Computed values

| Crystal | Symmetry | System | Method | Theoretical min. direct gap [eV] |
|---|---|---|---|---|
| CaC2 | I4/mmm | +1.5% biaxial strain in the (001) plane | optB88-vdW | 2.627 |